Crystal; Symmetry; Case; Method; Result
MnCrO3; P-1, triclinic; at T = 300 K; r2SCAN+U; "lattice contribution to the thermal conductivity 24 W/(m·K); isotopically pure lattice thermal conductivity 24 W/(m·K); lattice contribution to the thermal conductivity with 100 nm grains 13 W/(m·K); phononic thermal diffusivity 7.8 mm²/s; isochoric heat capacity per unit volume 3.05 MJ/(m³ K); heat-capacity-weighted anharmonic phonon linewidth as a percentage of frequency 0.83"
CuRu2(P2O7)2; P-1; at 300 K; r²SCAN; "lattice thermal conductivity along the a axis 5.0 W/(m·K); b-axis lattice thermal conductivity 5.1 W/(m·K); lattice thermal conductivity κ_l in the c direction 3.8 W/(m·K)"
Ga2AlCrO6; R3, rhombohedral; at T = 600 K; r2SCAN+U; "lattice contribution to the thermal conductivity 7.0 W/(m·K); isotopically pure lattice thermal conductivity 7.0 W/(m·K); lattice contribution to the thermal conductivity with 100 nm grains 5.0 W/(m·K); phononic thermal diffusivity 1.7 mm²/s; isochoric heat capacity per unit volume 4.01 MJ/(m³ K); heat-capacity-weighted anharmonic phonon linewidth as a percentage of frequency 2.9"
Mg2ZnMoN4; I-42m, tetragonal; at T = 600 K; r²SCAN; "lattice contribution to the thermal conductivity 12 W/(m·K); isotopically pure lattice thermal conductivity 13 W/(m·K); lattice contribution to the thermal conductivity with 100 nm grains 7.4 W/(m·K); phononic thermal diffusivity 4.1 mm²/s; isochoric heat capacity per unit volume 3.00 MJ/(m³ K); heat-capacity-weighted anharmonic phonon linewidth as a percentage of frequency 2.8"
LaMgAuP2; P3m1, trigonal; at T = 300 K; r²SCAN; "lattice contribution to the thermal conductivity 1.7 W/(m·K); isotopically pure lattice thermal conductivity 1.7 W/(m·K); lattice contribution to the thermal conductivity with 100 nm grains 1.2 W/(m·K); phononic thermal diffusivity 0.96 mm²/s; isochoric heat capacity per unit volume 1.76 MJ/(m³ K); heat-capacity-weighted anharmonic phonon linewidth as a percentage of frequency 5.3"
MnGe2O6; P42/mnm; at 300 K; r2SCAN+U; "lattice contribution to the thermal conductivity 37 W/(m·K); isotopically pure lattice thermal conductivity 39 W/(m·K); lattice contribution to the thermal conductivity with 100 nm grains 19 W/(m·K); phononic thermal diffusivity 12 mm²/s; isochoric heat capacity per unit volume 3.03 MJ/(m³ K); heat-capacity-weighted anharmonic phonon linewidth as a percentage of frequency 0.80"
CuCr3O8; C2/m, monoclinic; at T = 300 K; r2SCAN+U; "lattice thermal conductivity along the a axis 3.9 W/(m·K); b-axis lattice thermal conductivity 4.9 W/(m·K); lattice thermal conductivity κ_l in the c direction 2.3 W/(m·K)"
BaAgBiS3; P21/m, monoclinic; at T = 300 K; r2SCAN+rVV10; "lattice contribution to the thermal conductivity 1.0 W/(m·K); isotopically pure lattice thermal conductivity 1.0 W/(m·K); lattice contribution to the thermal conductivity with 100 nm grains 0.80 W/(m·K); phononic thermal diffusivity 0.67 mm²/s; isochoric heat capacity per unit volume 1.53 MJ/(m³ K); heat-capacity-weighted anharmonic phonon linewidth as a percentage of frequency 7.8"
CuFeAsO6; C2/c, monoclinic; at T = 300 K; r2SCAN+U; "lattice contribution to the thermal conductivity 12 W/(m·K); isotopically pure lattice thermal conductivity 12 W/(m·K); lattice contribution to the thermal conductivity with 100 nm grains 8.0 W/(m·K); phononic thermal diffusivity 4.1 mm²/s; isochoric heat capacity per unit volume 3.02 MJ/(m³ K); heat-capacity-weighted anharmonic phonon linewidth as a percentage of frequency 1.1"
MnSbS2Br; C2/m, monoclinic; at T = 300 K; r2SCAN+rVV10; "lattice thermal conductivity along the a axis 1.1 W/(m·K); b-axis lattice thermal conductivity 2.3 W/(m·K); lattice thermal conductivity κ_l in the c direction 1.2 W/(m·K)"
Y2HfO5; Pnma, orthorhombic; at T = 300 K; r²SCAN; "lattice thermal conductivity along the a axis 4.1 W/(m·K); b-axis lattice thermal conductivity 9.0 W/(m·K); lattice thermal conductivity κ_l in the c direction 4.8 W/(m·K)"
PdPtS2; Pmna; at 300 K; r²SCAN; "lattice thermal conductivity along the a axis 39 W/(m·K); b-axis lattice thermal conductivity 40 W/(m·K); lattice thermal conductivity κ_l in the c direction 43 W/(m·K)"
Cu2HgSiSeS3; Cm, monoclinic; at T = 300 K; r²SCAN; "lattice contribution to the thermal conductivity 1.3 W/(m·K); isotopically pure lattice thermal conductivity 1.3 W/(m·K); lattice contribution to the thermal conductivity with 100 nm grains 0.86 W/(m·K); phononic thermal diffusivity 0.68 mm²/s; isochoric heat capacity per unit volume 1.87 MJ/(m³ K); heat-capacity-weighted anharmonic phonon linewidth as a percentage of frequency 4.2"
Tl2SrO4; Pnma, orthorhombic; at T = 300 K; r²SCAN; "lattice contribution to the thermal conductivity 2.5 W/(m·K); isotopically pure lattice thermal conductivity 2.5 W/(m·K); lattice contribution to the thermal conductivity with 100 nm grains 2.1 W/(m·K); phononic thermal diffusivity 1.0 mm²/s; isochoric heat capacity per unit volume 2.48 MJ/(m³ K); heat-capacity-weighted anharmonic phonon linewidth as a percentage of frequency 4.3"
RbBS3; P21/c, monoclinic; at T = 600 K; r²SCAN; "lattice thermal conductivity along the a axis 0.36 W/(m·K); b-axis lattice thermal conductivity 0.34 W/(m·K); lattice thermal conductivity κ_l in the c direction 1.1 W/(m·K)"
Cd2Zn2TeSe3; C2, monoclinic; at T = 300 K; r2SCAN+rVV10; "lattice contribution to the thermal conductivity 4.8 W/(m·K); isotopically pure lattice thermal conductivity 4.9 W/(m·K); lattice contribution to the thermal conductivity with 100 nm grains 2.4 W/(m·K); phononic thermal diffusivity 3.2 mm²/s; isochoric heat capacity per unit volume 1.49 MJ/(m³ K); heat-capacity-weighted anharmonic phonon linewidth as a percentage of frequency 1.9"
columbite-type magnesium metavanadate; -; at T = 600 K; r²SCAN; "lattice contribution to the thermal conductivity 3.1 W/(m·K); isotopically pure lattice thermal conductivity 3.1 W/(m·K); lattice contribution to the thermal conductivity with 100 nm grains 2.8 W/(m·K); phononic thermal diffusivity 0.82 mm²/s; isochoric heat capacity per unit volume 3.72 MJ/(m³ K); heat-capacity-weighted anharmonic phonon linewidth as a percentage of frequency 4.8"
MgGa2GeO6; C2/c, monoclinic; at T = 300 K; r²SCAN; "lattice contribution to the thermal conductivity 3.4 W/(m·K); isotopically pure lattice thermal conductivity 3.4 W/(m·K); lattice contribution to the thermal conductivity with 100 nm grains 2.5 W/(m·K); phononic thermal diffusivity 1.3 mm²/s; isochoric heat capacity per unit volume 2.59 MJ/(m³ K); heat-capacity-weighted anharmonic phonon linewidth as a percentage of frequency 4.8"
MnInAlSe4; I-4, tetragonal; at T = 600 K; r2SCAN+rVV10; "lattice contribution to the thermal conductivity 2.3 W/(m·K); isotopically pure lattice thermal conductivity 2.4 W/(m·K); lattice contribution to the thermal conductivity with 100 nm grains 1.6 W/(m·K); phononic thermal diffusivity 1.5 mm²/s; isochoric heat capacity per unit volume 1.54 MJ/(m³ K); heat-capacity-weighted anharmonic phonon linewidth as a percentage of frequency 2.8"
Sr2HoNbO6; P21/c; at 300 K; r²SCAN; "lattice thermal conductivity along the a axis 2.8 W/(m·K); b-axis lattice thermal conductivity 2.8 W/(m·K); lattice thermal conductivity κ_l in the c direction 2.8 W/(m·K)"
Ba2SrSc2O6; I4/mmm, tetragonal; at T = 300 K; r²SCAN; "lattice thermal conductivity along the a axis 4.8 W/(m·K); b-axis lattice thermal conductivity 4.8 W/(m·K); lattice thermal conductivity κ_l in the c direction 2.5 W/(m·K)"
AgCuZnSiTe4; I-4, tetragonal; at T = 300 K; r2SCAN+rVV10; "lattice contribution to the thermal conductivity 2.8 W/(m·K); isotopically pure lattice thermal conductivity 2.8 W/(m·K); lattice contribution to the thermal conductivity with 100 nm grains 1.6 W/(m·K); phononic thermal diffusivity 2.0 mm²/s; isochoric heat capacity per unit volume 1.42 MJ/(m³ K); heat-capacity-weighted anharmonic phonon linewidth as a percentage of frequency 2.0"
MgGaAlTe4; I-4, tetragonal; at T = 600 K; r2SCAN+rVV10; "lattice thermal conductivity along the a axis 1.8 W/(m·K); b-axis lattice thermal conductivity 1.8 W/(m·K); lattice thermal conductivity κ_l in the c direction 2.5 W/(m·K)"
Na6MnO4; P63mc, hexagonal; at T = 300 K; r2SCAN+U; "lattice contribution to the thermal conductivity 2.0 W/(m·K); isotopically pure lattice thermal conductivity 2.0 W/(m·K); lattice contribution to the thermal conductivity with 100 nm grains 1.7 W/(m·K); phononic thermal diffusivity 0.72 mm²/s; isochoric heat capacity per unit volume 2.71 MJ/(m³ K); heat-capacity-weighted anharmonic phonon linewidth as a percentage of frequency 6.5"
Ca7Mg2N6; C2/m, monoclinic; at T = 300 K; r²SCAN; "lattice contribution to the thermal conductivity 2.3 W/(m·K); isotopically pure lattice thermal conductivity 2.3 W/(m·K); lattice contribution to the thermal conductivity with 100 nm grains 2.0 W/(m·K); phononic thermal diffusivity 1.1 mm²/s; isochoric heat capacity per unit volume 2.14 MJ/(m³ K); heat-capacity-weighted anharmonic phonon linewidth as a percentage of frequency 7.8"
Zr3Pt4Sb4; I-42m, tetragonal; at T = 300 K; r²SCAN; "lattice contribution to the thermal conductivity 8.0 W/(m·K); isotopically pure lattice thermal conductivity 8.0 W/(m·K); lattice contribution to the thermal conductivity with 100 nm grains 4.0 W/(m·K); phononic thermal diffusivity 4.7 mm²/s; isochoric heat capacity per unit volume 1.71 MJ/(m³ K); heat-capacity-weighted anharmonic phonon linewidth as a percentage of frequency 0.51"
Na2Se2O7; P-1, triclinic; at T = 300 K; r²SCAN; b-axis lattice thermal conductivity 1.1 W/(m·K)
KPrS2; R-3m, rhombohedral; at T = 600 K; r2SCAN+rVV10; "lattice thermal conductivity along the a axis 2.5 W/(m·K); b-axis lattice thermal conductivity 2.5 W/(m·K); lattice thermal conductivity κ_l in the c direction 1.2 W/(m·K)"
Ba2Cu(PO4)2; C2/m, monoclinic; at T = 600 K; r²SCAN; "lattice thermal conductivity along the a axis 1.5 W/(m·K); b-axis lattice thermal conductivity 1.7 W/(m·K); lattice thermal conductivity κ_l in the c direction 1.3 W/(m·K)"
LuGaO3; P63cm, hexagonal; at T = 600 K; r²SCAN; "lattice contribution to the thermal conductivity 7.1 W/(m·K); isotopically pure lattice thermal conductivity 7.2 W/(m·K); lattice contribution to the thermal conductivity with 100 nm grains 4.3 W/(m·K); phononic thermal diffusivity 2.2 mm²/s; isochoric heat capacity per unit volume 3.27 MJ/(m³ K); heat-capacity-weighted anharmonic phonon linewidth as a percentage of frequency 4.2"
BaAl2Si2O8; C2/c; at 600 K; r²SCAN; "lattice thermal conductivity along the a axis 1.6 W/(m·K); b-axis lattice thermal conductivity 1.4 W/(m·K); lattice thermal conductivity κ_l in the c direction 1.5 W/(m·K)"
dysprosium aluminum borate; R32, rhombohedral; at T = 300 K; r²SCAN; "lattice thermal conductivity along the a axis 9.9 W/(m·K); b-axis lattice thermal conductivity 9.9 W/(m·K); lattice thermal conductivity κ_l in the c direction 10 W/(m·K)"